Calculated properties

Within HSE06, GaAl4N2As3 [R3m] (+1.5% biaxial strain in the (0001) plane) is found to have a density of states within about 0.2 eV of the Fermi level of 0.024 states/eV per atom, an energy relative to the unstrained cell of 4.687 meV/atom and a mean in-plane stress, positive in tension of 2.803 GPa.